Computed values

Pb2BiVO6 (lead bismuth vanadium oxide) (space group Cmc21)
functional: r²SCAN
theoretical density: 7.77 g/cm3
formation energy with respect to competing phases: 7 meV per atom
cohesive energy of the solid: 4.76 eV per atom